First-principles data

| compound | space group | method | result |
|---|---|---|---|
| Rh$_{3}$GaSb | P4/nmm | r2SCAN | cell volume V 325.2 Å³; number of atoms in the cell 20 |
| iridarsenite (IrAs$_{2}$) | - | LDA | cell volume V 207.9 Å³; number of atoms in the cell 12 |
| Rb$_{2}$MgSiSe$_{4}$ | C2 | r²SCAN+rVV10 | cell volume V 499.4 Å³; number of atoms in the cell 16 |
| Na$_{2}$AcIO$_{6}$ | P2$_{1}$/c | r2SCAN | cell volume V (Z = 2) 280.6 Å³ |
| K$_{2}$TlVCl$_{6}$ | P$\bar{1}$ | r²SCAN+U+rVV10 | cell volume V 285.3 Å³; number of formula units Z 1; volume per atom 28.53 Å³ |
| Mg$_{3}$CdI$_{8}$ | R$\bar{3}$m | r²SCAN+rVV10 | cell volume V (hexagonal axes) 1255 Å³; number of formula units Z 3; volume per atom 34.86 Å³ |
| Sr3CaZr4O12 | Pm | rigid-ion Morse (force field) | cell volume V 275.0 Å³; number of atoms in the cell 20 |
| LaYO$_{3}$ | P3m1 | SevenNet-l3i5+D3(BJ) (machine-learned potential) | cell volume V 74.78 Å³; number of formula units Z 1 |